Computed values

BaW2O6(TeO3) (space group Pnma) | r2SCAN | electron mass (along b) 7.4 m_e | electron mass (along a) 33 m_e | electron mass (along c) 39 m_e
brownmillerite-type Sr<sub>2</sub>In<sub>2</sub>O<sub>5</sub>, T/K = 300 | r2SCAN | cubic forces at classical thermal displacements percent of harmonic 19 | four phonon percent of heat carrying phonons scattering 8 | tunnelling percent of conductivity 19
NbRhIr4 (space group Cmmm) | r2SCAN | absorption of a small sphere in water (400 to 700 nm) 7.6 μm²/μm³ | absorption of a small sphere in water (700 to 1350 nm) 2.8 μm²/μm³
Ir<sub>4</sub>Cu (space group I4/m, tetragonal), (101) face, 12.8 Å slab | HSE06 (remark: doubtful: it includes the strain energy of another functional's geometry) | surface energy 3.0 J/m²
AcIrBeN (space group P4/nmm, tetragonal), Ir-193 Moessbauer spectrometry | r2SCAN | isomer shift against Ir metal (Ir) 1.08 mm/s
Ca<sub>3</sub>Al<sub>3</sub>P (space group P2<sub>1</sub>/m, monoclinic) | r2SCAN | wavelength (dip in reflectance) 730 nm | reflectance (dip in reflectance) 44 %
YbCl2 (space group Pbca) | r2SCAN | cohesive energy 4.14 eV per atom
ordered CdTe<sub>0.2</sub>S<sub>0.8</sub> (space group I-4, tetragonal), (120) face | r2SCAN | surface energy 0.4 J/m²